Task: estimate the r²SCAN+rVV10 result for Au3 Br1 Cl2 Cs6 (C2/m, No. 12).
Answer: average Cs Bader charge 0.81 e, average Au Bader charge -0.78 e, average Br Bader charge -0.82 e and average Cl Bader charge -0.85 e

Q: What does HSE06 give for the tungsten self-interstitial in ordered W0.875Mo0.125Se2 (P-6m2, No. 187)?
A: The (-1/-2) thermodynamic transition level above the valence band edge is 1.27 eV and the (-1/-2) thermodynamic transition level below the conduction band edge is 0.21 eV.